Computed values

With SCAN+rVV10, we obtain for LiTa2NbO8 (Cm, no. 8) an excess enthalpy over a mechanical mixture of Cm LiNb3O8 and Cm LiTa3O8 of 6.603 meV per atom.